Tm-Pd-Ga compound TmPdGa2 in #63 by r²SCAN → width of hyperbolic range 0.00 eV, mean interband ε2 from 800 to 2500 nm 28
titanium silver nitride Ti2AgN in #59 by r²SCAN → width of hyperbolic range 0.00 eV, mean interband ε2 from 800 to 2500 nm 39
La-Ga-Bi compound LaGa2Bi in #123 by r2SCAN+rVV10 → width of hyperbolic range 0.00 eV, mean interband ε2 from 800 to 2500 nm 65
Ca-Au-Ga compound Ca3Au3Ga2 in #63 by r²SCAN → width of hyperbolic range 0.00 eV, mean interband ε2 from 800 to 2500 nm 41
lanthanum tin oxide La3SnO in #65 by r2SCAN+rVV10 → width of hyperbolic range 0.00 eV, mean interband ε2 from 800 to 2500 nm 33
Y3Mg3IrCuGa in P-6 by r²SCAN → width of hyperbolic range 0.00 eV, mean interband ε2 from 800 to 2500 nm 40
Y-Ni-Rh-Ga compound YNiRhGa2 in #129 by r²SCAN → width of hyperbolic range 0.00 eV, mean interband ε2 from 800 to 2500 nm 35
Mg-Rh-In compound MgRh3In3 in #166 by r²SCAN → width of hyperbolic range 0.00 eV, mean interband ε2 from 800 to 2500 nm 36
Ti-Ga compound Ti4Ga3 in #191 by r²SCAN → width of hyperbolic range 0.00 eV, mean interband ε2 from 800 to 2500 nm 46
La2Cu3InGa4 in P-4m2 by r²SCAN → width of hyperbolic range 0.00 eV, mean interband ε2 from 800 to 2500 nm 28
Mg-Hf-In compound Mg4HfIn7 in #164 by r²SCAN → width of hyperbolic range 0.13 eV, mean interband ε2 from 800 to 2500 nm 81
Ni-Pt-Zn compound Ni5PtZn6 in #65 by r²SCAN → width of hyperbolic range 0.00 eV, mean interband ε2 from 800 to 2500 nm 21
calcium nickel palladium nitride Ca2NiPdN in #123 by r²SCAN → width of hyperbolic range 0.78 eV, mean interband ε2 from 800 to 2500 nm 13
Ag-Au-Zn compound AgAu4Zn8 in #25 by r²SCAN → width of hyperbolic range 0.00 eV, mean interband ε2 from 800 to 2500 nm 55
PdRhTe6 in R-3 by r2SCAN+rVV10 → width of hyperbolic range 0.00 eV, mean interband ε2 from 800 to 2500 nm 53
Sr-Ag-Ga compound SrAg4Ga in #65 by r²SCAN → width of hyperbolic range 0.00 eV, mean interband ε2 from 800 to 2500 nm 24
La-Y-Mg compound La4YMg in #123 by r²SCAN → width of hyperbolic range 0.00 eV, mean interband ε2 from 800 to 2500 nm 45
Ca-Au-Zn compound Ca3AuZn3 in #12 by r²SCAN → width of hyperbolic range 0.00 eV, mean interband ε2 from 800 to 2500 nm 37
barium palladium gallium antimonide BaPd2GaSb in #129 by r²SCAN → width of hyperbolic range 0.00 eV, mean interband ε2 from 800 to 2500 nm 32